Calculated properties

crystal & space group & system & functional & remark & result \\
\hline
monoclinic barium bismuth telluride Ba$_{11}$Bi$_4$Te$_5$ & Cc & - & r²SCAN+rVV10 & - & calculated density 5.78 g cm⁻³; decomposition energy (negative if stable) 57 meV atom⁻¹; cohesion energy 3.98 eV per atom \\
zircon-type VYO$_4$ & - & Zr$_{\mathrm{Y}}$ & r²SCAN with HSE06 band edges & further charges may be stable & ZPL for capture of a valence-band hole (initial charge state 0) 3.63 eV; reorganization energy for hole capture by the q = 0 defect 1.01 eV; mean phonon energy E$_{ph}$ for capture of a hole by the 0 charge state 76 meV; lower bound on the Huang–Rhys factor S for hole capture in charge state 0 13.3; classical nonradiative hole-trapping barrier (defect charge 0 before capture) 1.69 eV; luminescence band maximum for radiative capture of a hole by the defect with charge 0 2.62 eV \\
Be$_3$Co on top of SiO$_2$ & - & - & DFT (r2SCAN) & a learned potential made the glass & effective work function of the metal on the dielectric 3.86 eV; workfunction of the detached gate metal 4.11 eV; work of adhesion W$_{ad}$ for rigid separation 1.81 J/m^2 \\
monoclinic V$_2$RbIO$_8$ & C2/m & - & hybrid DFT (HSE06) & - & theoretical minimum direct band gap 2.96 eV; theoretical band gap including spin-orbit coupling 2.45 eV; theoretical E$_g$^dir (with SOC) 2.86 eV \\
CuSn2 & I4/mcm & on the lattice of AgSn2 & hybrid DFT (HSE06) & - & frequency of the lowest Γ-point optical mode (negative values denote imaginary frequencies) 32.15 cm^-1 \\
ScAu5 & F-43m & - & DFT (r2SCAN) & without LO-TO splitting & highest Γ-point phonon frequency 245 cm^-1 \\
CsCl-type PtZr & - & (110) surface, terminated by PtZr over PtZr & DFT (r2SCAN) & - & shift of the outer Zr atoms toward the vacuum, relative to the slab midplane 0.14 Å; shift of the outer Pt atoms toward the vacuum, relative to the slab midplane -0.19 Å \\
trigonal bismuth tin selenide Bi$_2$Sn$_2$Se$_5$ & P$\bar{3}$m1 & mobile electrons & r²SCAN with spin–orbit coupling & The undoped crystal's own electrons and holes change the coefficient by 10 μV/K or more up to 10¹⁹ per cm³ at 300 K, up to 10²⁰ at 600 K and up to 10²⁰ at 900 K, and the second set's often at heavier doping and lower temperature too. Those values, of which some even have their sign reversed, hang on the gap, and on giving electrons and holes the same relaxation time. r2SCAN usually makes a gap too narrow. HSE06 gives these bands a gap of 0.14 eV & S (900 K, doping 1e+18 cm⁻³) 88 uV/K; S (900 K, doping 1e+19 cm⁻³) 77 uV/K; S (900 K, doping 1e+20 cm⁻³) -29 uV/K \\
rock salt HoAs & - & hole-type charge carriers & hybrid DFT (HSE06) & - & S (600 K, doping 1e+18 cm⁻³) -10 uV/K; S (600 K, doping 1e+19 cm⁻³) -10 uV/K; S (600 K, doping 1e+20 cm⁻³) -8 uV/K; S (600 K, doping 1e+21 cm⁻³) 25 uV/K \\
hexagonal strontium tantalum nitride SrTa$_2$N$_3$ & P6$_3$/mcm & - & DFT (r2SCAN) & - & shear modulus 144 GPa; Young's modulus of elasticity 357 GPa \\
monoclinic intermetallic Mn$_7$Fe$_3$ & P2$_1$ & - & DFT (r2SCAN) & - & bulk resistivity times mean free path along the axis where the product is largest 40.5 ×10⁻¹⁶ Ω m²; transport spin polarization 56 % \\
tetragonal nickel indium telluride Ni$_5$InTe & P4/mmm & - & DFT (r2SCAN) & - & ε$_2$^inter(0.5 eV) 82; ε$_2$^inter(0.75 eV) 70; ε$_2$^inter(1 eV) 68; ε$_2$^inter(1.25 eV) 41; ε$_2$^inter(1.5 eV) 27; ε$_2$^inter(2 eV) 15 \\
cubic GeAs$_4$Se$_8$ & F$\bar{4}$3m & mobile electrons & HSE06 with spin–orbit coupling & - & S (600 K, doping 1e+18 cm⁻³) -509 uV/K; S (600 K, doping 1e+19 cm⁻³) -314 uV/K; S (600 K, doping 1e+20 cm⁻³) -143 uV/K; S (600 K, doping 1e+21 cm⁻³) -37 uV/K \\
orthorhombic zinc chromium titanium sulfide ZnCrTiS$_4$ & Imma & - & DFT (r2SCAN) & - & bulk modulus B 90 GPa \\
laitakarite (Bi$_4$Se$_3$) & - & uniaxially strained by +2.4% along [0001] & rVV10 & - & theoretical energy gap 0.0 eV \\
Ca3(BO3)2 & Pnnm & - & DFT (r2SCAN) & - & highest polar LO phonon frequency 1369 cm^-1 \\